First-principles data

formula, space group, system, method, result
Nb2VCN2, I4mm, -, DFT-r2SCAN, out-of-plane (c-axis) ρλ product 9.359 10⁻¹⁶ Ω m²
Ni3Si (trinickel silicide), Pm-3m, uniaxially strained by +0.8% along [111], DFT-PBEsol, out-of-plane (c-axis) ρλ product 25.06 10⁻¹⁶ Ω m²; strain energy 0.757 meV/atom; σ_uniaxial (tensile > 0) 2.883 GPa
Al3N2As, P3m1, -, r2SCAN+D3(BJ), out-of-plane (c-axis) ρλ product 27.88 10⁻¹⁶ Ω m²
BaAu5, P6/mmm, -, DFT-PBEsol, out-of-plane (c-axis) ρλ product 9.416 10⁻¹⁶ Ω m²
Zr2Si, I4/mcm, -, DFT-PBEsol, out-of-plane (c-axis) ρλ product 12.09 10⁻¹⁶ Ω m²
Ru2Al3, I4/mmm, lattice fixed to that of W2Al3, DFT-PBEsol, out-of-plane (c-axis) ρλ product 49.83 10⁻¹⁶ Ω m²
α-zirconium, -, -, DFT (LDA), out-of-plane (c-axis) ρλ product 9.433 10⁻¹⁶ Ω m²
AgAl4, I4/mmm, -, DFT-PBEsol, out-of-plane (c-axis) ρλ product 10.07 10⁻¹⁶ Ω m²
Pt2Ga3, P-3m1, -, DFT-PBEsol, out-of-plane (c-axis) ρλ product 24.70 10⁻¹⁶ Ω m²
Ru2GeHf, P4/mmm, -, DFT-PBE, out-of-plane (c-axis) ρλ product 74.52 10⁻¹⁶ Ω m²; GH 68.94 GPa; polycrystalline Young's modulus (Hill) 185.6 GPa; single-crystal elastic constant C11 327.7 GPa; single-crystal elastic constant C12 155.9 GPa; single-crystal elastic constant C13 119.5 GPa
W2N (ditungsten nitride), I4_1/amd, lattice fixed to that of Ti2N, r2SCAN+D3(BJ)-ATM, out-of-plane (c-axis) ρλ product 7.165 10⁻¹⁶ Ω m²
Zr2HfCN2, I4/mmm, lattice fixed to that of Ti2HfCN2, DFT-PBEsol, out-of-plane (c-axis) ρλ product 9.380 10⁻¹⁶ Ω m²
LaIrSi3, I4mm, -2% equibiaxial strain in (001), DFT-PBEsol, "out-of-plane (c-axis) ρλ product 20.41 10⁻¹⁶ Ω m²; strain energy 10.61 meV/atom; average in-plane normal stress (+ tensile, − compressive) -4.932 GPa"
hcp Zn, P63/mmc, -, revPBE+D3(BJ), out-of-plane (c-axis) ρλ product 7.551 10⁻¹⁶ Ω m²
Li2F, P-3m1, lattice fixed to that of Ag2F, DFT-PBEsol, out-of-plane (c-axis) ρλ product 269.9 10⁻¹⁶ Ω m²
rutile osmium dioxide, -, -, DFT-PBEsol, out-of-plane (c-axis) ρλ product 16.10 10⁻¹⁶ Ω m²
NaAg2, Fd-3m, "+1.5% biaxial strain parallel to (001), zero out-of-plane strain", DFT-r2SCAN, out-of-plane (c-axis) ρλ product 13.83 10⁻¹⁶ Ω m²
Zr2Mo2CN, I-4m2, lattice fixed to that of Ti2Mo2CN, DFT-r2SCAN, out-of-plane (c-axis) ρλ product 18.63 10⁻¹⁶ Ω m²